Within r²SCAN with HSE06 band edges, the sulfur self-interstitial (Sᵢ) in tetragonal Zn₃BeS₄ in I4̄2m, No. 121 (at the chemical potential limit most favorable to the defect) is found to have a defect formation energy with EF halfway between the VBM and CBM of 2.54 eV. Sodium incorporated on the calcium sublattice (NaCa) in tetragonal Li₂CaGeO₄ in I4̄2m, No. 121 (at the chemical potential limit most favorable to the defect) was studied in r²SCAN with HSE06 band edges (remark: further charges may be stable), where its defect formation energy with EF halfway between the VBM and CBM equals -0.33 eV. Within r²SCAN with HSE06 band edges, magnesium incorporated on the copper sublattice (MgCu) in tetragonal BaCuSF in P4/nmm, No. 129 (at the chemical potential limit most favorable to the defect) is found to have a defect formation energy with EF halfway between the VBM and CBM of 1.85 eV. Within r²SCAN+rVV10 with HSE06 band edges, a vacant tellurium site (VTe) in triclinic Te₂O₃F₂ in P1̄, No. 2 (2i site, fractional coordinates 0.12, 0.4, 0.22, growth regime where this defect forms most readily) is found to have a defect formation energy with EF halfway between the VBM and CBM of 3.47 eV. Antimony incorporated on the tellurium sublattice (SbTe) in rhombohedral SiAsTe₃ in R3̄, No. 148 (at the chemical potential limit most favorable to the defect) was studied in r²SCAN+rVV10 with HSE06 band edges, where its defect formation energy with EF halfway between the VBM and CBM equals 0.57 eV. Within r²SCAN with HSE06 band edges, a nitrogen-on-boron antisite defect (NB) in orthorhombic Mg₈B₅N₁₀I in Imma, No. 74 (8h site at (0, 0.04, 0.65), under the most favorable growth conditions for the defect) (remark: further charges may be stable) is found to have a defect formation energy with EF halfway between the VBM and CBM of 3.92 eV. Within r²SCAN with HSE06 band edges, hydrogen at an interstitial site (Hᵢ) in tetragonal Li₅TlO₄ in P4₂/nmc, No. 137 (at the chemical potential limit most favorable to the defect) (remark: further charges may be stable) is found to have a defect formation energy with EF halfway between the VBM and CBM of 0.14 eV. Boron incorporated on the germanium sublattice (BGe) in tetragonal Al₂GeSe in I4̄2d, No. 122 (at the chemical potential limit most favorable to the defect) was studied in r²SCAN with HSE06 band edges, where its defect formation energy with EF halfway between the VBM and CBM equals 0.94 eV.